First-principles data

## CsSrBi (P4/nmm, no. 129)
r2SCAN+rVV10 results
unit-cell volume (Z = 2): 294.9 Å³
volume per atom: 49.15 Å³

## Co2Ni (I4/mmm)
MEAM (force field) results
cell volume V (Z = 2): 66.08 Å³

## Zn<sub>6</sub>Hg<sub>2</sub>S<sub>6</sub>TeSe (Imm2, no. 44)
Stillinger-Weber (force field) results
volume of the conventional unit cell: 723.1 Å³
number of formula units Z: 2

## BaInFeF6 (P3m1)
r²SCAN results
cell volume (9 atoms): 135.2 Å³
volume per atom: 15.02 Å³

## BaCaAgBi (F-43m, no. 216)
r²SCAN results
volume of the conventional unit cell: 522.9 Å³
number of atoms in the cell: 16

## Zr<sub>4</sub>NbNi<sub>4</sub>P<sub>4</sub> (I4/m, no. 87)
r²SCAN results
unit-cell volume (26 atoms): 376.7 Å³

## Ge<sub>2</sub>Te<sub>3</sub> (P-1, no. 2)
r2SCAN+rVV10 results
unit-cell volume (40 atoms): 1412 Å³

## ordered Ba<sub>0.5</sub>Sr<sub>0.5</sub>NiZnGe<sub>2</sub> (C222, no. 21)
GGA-PBEsol results
unit cell volume (20 atoms): 376.9 Å³
volume per atom: 18.84 Å³